formula & symmetry & functional & result \\
\hline
Ta3V2Mo4 & P-3m1 & r2SCAN meta-GGA & unit cell volume 142.1 Å³; number of atoms in the cell 9 \\
orthorhombic NiPt$_7$Sn & Imm2, no. 44 & DFT (PBEsol) & unit cell volume 270.2 Å³; number of atoms in the cell 18 \\
trigonal HgAs$_2$ & P$\bar{3}$m1, no. 164 & HSE06+D3 & unit cell volume (3 atoms) 72.24 Å³ \\
triclinic NaIO$_4$ & P$\bar{1}$, no. 2 & DFT (PBE) & unit cell volume (Z = 2) 260.2 Å³ \\